NiSiSr [C2/m, monoclinic] by DFT-r2SCAN → conventional cell volume 264.4 Å³, number of formula units Z 4
AlCuNi$_2$ [P4/mmm, tetragonal] by DFT-HSE06 → conventional cell volume (Z = 1) 45.20 Å³
FeMn$_3$Ta$_4$ [Pmmm, orthorhombic] by PET-OMat-S (machine-learned potential) → conventional cell volume (Z = 1) 114.7 Å³
As$_2$BaPd$_2$Y [P-3m1, trigonal] by DFT-r2SCAN → conventional cell volume 138.1 Å³, number of formula units Z 1
K$_3$O$_3$Rh [P-1, triclinic] by DFT-r2SCAN → conventional cell volume (Z = 2) 252.3 Å³
In$_4$NiSc$_5$ [P4/mmm, tetragonal] by DFT-r2SCAN → conventional cell volume 209.7 Å³, number of formula units Z 1, volume per atom 20.97 Å³
B2 ruthenium monoaluminide [Pm-3m, cubic] by rSCAN → conventional cell volume (2 atoms) 26.58 Å³
CuOScTe [P4/nmm, tetragonal] by DFT-r2SCAN → conventional cell volume (Z = 2) 135.0 Å³
RuSi$_2$Zr$_2$ [Immm, orthorhombic] by PET-OMAD-S (machine-learned potential) → conventional cell volume 164.4 Å³, number of formula units Z 2, volume per atom 16.44 Å³
CGeSi$_8$ [R3m, rhombohedral] by DFT-r2SCAN → conventional cell volume (hexagonal axes, 30 atoms) 552.0 Å³
CaMgPd$_2$ [P4/mmm, tetragonal] by DFT-r2SCAN → conventional cell volume (4 atoms) 74.08 Å³
RuPdNi2Si8 [P4/mmm] by DFT-PBEsol → conventional cell volume 169.0 Å³, number of atoms in the cell 12
ordered Cd$_{0.75}$Hg$_{0.25}$Pt [I4/mmm, tetragonal] by PET-OMAD-S (machine-learned potential) → conventional cell volume 268.2 Å³, number of atoms in the cell 16
Ge$_4$MoTaTi$_4$Zr$_2$ [I4mm, tetragonal] by PET-OMAD-S (machine-learned potential) → conventional cell volume 395.3 Å³, number of formula units Z 2
ScTa3N6 [P6322] by DFT-r2SCAN → conventional cell volume 253.4 Å³, number of atoms in the cell 20
Br$_6$Eu$_2$K [P-31m, trigonal] by r2SCAN+rVV10 → conventional cell volume (Z = 1) 333.4 Å³